Simulation summary

crystal; symmetry; system; functional; remark; result
cubic RaK₆Br₈; Fm-3m, cubic; -; r2SCAN meta-GGA; -; r2SCAN gap without SOC 5.11 eV
orthorhombic NiLaB₃O₇; Cmme, orthorhombic; (110) surface, outermost layer half a layer of BO, subsurface O, from the bulk band edges; r²SCAN+U; -; surface electron affinity χ 3.5 eV
hexagonal elpasolite AlNaCs₂F₆; R-3m, rhombohedral; -; r2SCAN meta-GGA; -; "average net Bader charge per Cs atom 0.92 e; average net Bader charge per Na atom 0.90 e; average net Bader charge per Al atom 2.63 e; average net Bader charge per F atom -0.90 e"
monoclinic Al₂AgMg₂; C2/m, monoclinic; -; r2SCAN meta-GGA; -; "average Bader volume per Mg atom 7.1 Å^3; average Bader volume per Ag atom 32.3 Å^3; average Bader volume per Al atom 23.0 Å^3"
triclinic C₃H₅NS₂; P-1, triclinic; at 3 GPa; r2SCAN meta-GGA; -; computed minimum direct band gap 2.827 eV
tetragonal Zn₇MgTe₈; I-42m, tetragonal; -; PET-OMAD-S (machine-learned potential); without LO-TO splitting; highest Γ-point phonon frequency 272 cm⁻¹
orthorhombic ZrMg₅Sc₂; Amm2, orthorhombic; -; r2SCAN meta-GGA; -; "Sc 3d orbital occupancy per atom 2.1; normalized first moment of the occupied Sc 3d projected density of states about E_F -0.97 eV; Zr 4d orbital occupancy per atom 3.7; normalized first moment of the occupied Zr 4d projected density of states about E_F -1.04 eV"
Ag6Zn6Sn; Immm; -; r2SCAN meta-GGA; -; N(E_F) 0.25 per eV per atom